Computed values

Task: estimate the r2SCAN result for ScTi5In2 [Amm2, no. 38].
Answer: convex hull distance ΔE_hull 39 meV atom⁻¹, cohesive energy of the solid 4.23 eV atom⁻¹, electronic DOS g(E_F) 0.60 per eV per atom, bare Sommerfeld coefficient 11.36 mJ/(mol K²) and density ρ 5.49 g/cm³

When Ni3Sb (Pmmn) is measured, the formation enthalpy is -75.3 kJ/mol, or -0.195 eV/atom (δ).
Q: What does r2SCAN give for δ-Ni3Sb?
A: The convex hull distance ΔE_hull is 27 meV atom⁻¹, the cohesive energy of the solid is 4.23 eV atom⁻¹, the electronic DOS g(E_F) is 0.70 per eV per atom, the bare Sommerfeld coefficient is 6.60 mJ/(mol K²), the density ρ is 9.87 g/cm³ and the DFT+SOC formation energy is -0.096 eV atom⁻¹.

Task: estimate the r2SCAN result for Sc2Tl [P63/mmc].
Answer: convex hull distance ΔE_hull 0.0 meV atom⁻¹, cohesive energy of the solid 3.75 eV atom⁻¹, electronic DOS g(E_F) 0.42 per eV per atom, bare Sommerfeld coefficient 3.00 mJ/(mol K²), density ρ 7.07 g/cm³ and DFT+SOC formation energy -0.417 eV atom⁻¹

Q: What does r2SCAN give for Pd2ZrTe4 [Cmcm, no. 63]?
A: The convex hull distance ΔE_hull is 109 meV atom⁻¹, the cohesive energy of the solid is 3.84 eV atom⁻¹, the electronic DOS g(E_F) is 0.27 per eV per atom, the bare Sommerfeld coefficient is 4.41 mJ/(mol K²), the density ρ is 7.81 g/cm³ and the DFT+SOC formation energy is -0.553 eV atom⁻¹.

Q: What does r2SCAN give for Y3Mn2Co7 [R-3m, no. 166]?
A: The convex hull distance ΔE_hull is 35 meV atom⁻¹, the cohesive energy of the solid is 4.45 eV atom⁻¹, the electronic DOS g(E_F) is 0.60 per eV per atom, the bare Sommerfeld coefficient is 16.9 mJ/(mol K²) and the density ρ is 7.20 g/cm³.

Task: estimate the r²SCAN+rVV10 result for ZrBi3 [Cmcm].
Answer: convex hull distance ΔE_hull 53 meV atom⁻¹, cohesive energy of the solid 3.64 eV atom⁻¹, electronic DOS g(E_F) 0.44 per eV per atom, bare Sommerfeld coefficient 4.20 mJ/(mol K²), density ρ 10.73 g/cm³ and DFT+SOC formation energy -0.210 eV atom⁻¹

Task: estimate the r2SCAN result for FeNiSi2 [Cm, no. 8].
Answer: convex hull distance ΔE_hull 71 meV atom⁻¹, cohesive energy of the solid 4.98 eV atom⁻¹, electronic DOS g(E_F) 0.14 per eV per atom, bare Sommerfeld coefficient 1.28 mJ/(mol K²) and density ρ 6.52 g/cm³

Task: estimate the r2SCAN result for Y2Ru3Ga4 [Fmmm, no. 69].
Answer: convex hull distance ΔE_hull 114 meV atom⁻¹, cohesive energy of the solid 4.74 eV atom⁻¹, electronic DOS g(E_F) 0.56 per eV per atom, bare Sommerfeld coefficient 11.88 mJ/(mol K²) and density ρ 7.81 g/cm³

Task: estimate the r2SCAN result for Ti4AlGeC2 [P-6m2, no. 187].
Answer: convex hull distance ΔE_hull 17 meV atom⁻¹, cohesive energy of the solid 6.02 eV atom⁻¹, electronic DOS g(E_F) 0.38 per eV per atom, bare Sommerfeld coefficient 7.12 mJ/(mol K²) and density ρ 4.82 g/cm³

Q: What does r2SCAN give for Ti5MnCo4 [P4/mmm]?
A: The convex hull distance ΔE_hull is 0.0 meV atom⁻¹, the cohesive energy of the solid is 4.92 eV atom⁻¹, the electronic DOS g(E_F) is 0.49 per eV per atom, the bare Sommerfeld coefficient is 11.6 mJ/(mol K²) and the density ρ is 6.66 g/cm³.

Q: What does r2SCAN give for ScNiPtSn [F-43m]?
A: The convex hull distance ΔE_hull is 96 meV atom⁻¹, the cohesive energy of the solid is 5.14 eV atom⁻¹, the electronic DOS g(E_F) is 0.53 per eV per atom, the bare Sommerfeld coefficient is 5.00 mJ/(mol K²), the density ρ is 10.53 g/cm³ and the DFT+SOC formation energy is -0.719 eV atom⁻¹.

Task: estimate the r2SCAN result for SrMn7N10 [Pc, no. 7].
Answer: convex hull distance ΔE_hull 276 meV atom⁻¹, cohesive energy of the solid 4.32 eV atom⁻¹, electronic DOS g(E_F) 0.17 per eV per atom, bare Sommerfeld coefficient 7.2 mJ/(mol K²) and density ρ 4.20 g/cm³

Q: What does r2SCAN give for LaAu2Zn4 [P42/mnm, no. 136]?
A: The convex hull distance ΔE_hull is 15 meV atom⁻¹, the cohesive energy of the solid is 2.86 eV atom⁻¹, the electronic DOS g(E_F) is 0.29 per eV per atom, the bare Sommerfeld coefficient is 4.76 mJ/(mol K²), the density ρ is 10.15 g/cm³ and the DFT+SOC formation energy is -0.494 eV atom⁻¹.

Q: What does r2SCAN give for AgAu6Al2 [C2/m, no. 12]?
A: The convex hull distance ΔE_hull is 85 meV atom⁻¹, the cohesive energy of the solid is 3.55 eV atom⁻¹, the electronic DOS g(E_F) is 0.28 per eV per atom, the bare Sommerfeld coefficient is 6.03 mJ/(mol K²), the density ρ is 13.11 g/cm³ and the DFT+SOC formation energy is -0.160 eV atom⁻¹.

Q: What does r2SCAN give for Ca3YS4 [Pmmm]?
A: The convex hull distance ΔE_hull is 17 meV atom⁻¹, the cohesive energy of the solid is 5.17 eV atom⁻¹, the electronic DOS g(E_F) is 0.25 per eV per atom, the bare Sommerfeld coefficient is 4.64 mJ/(mol K²) and the density ρ is 3.13 g/cm³.

Q: What does r²SCAN+rVV10 give for Rb12NpO7 [R-3]?
A: The convex hull distance ΔE_hull is 24 meV atom⁻¹, the cohesive energy of the solid is 3.26 eV atom⁻¹, the electronic DOS g(E_F) is 0.09 per eV per atom, the bare Sommerfeld coefficient is 4.4 mJ/(mol K²), the density ρ is 2.89 g/cm³ and the DFT+SOC formation energy is -1.529 eV atom⁻¹.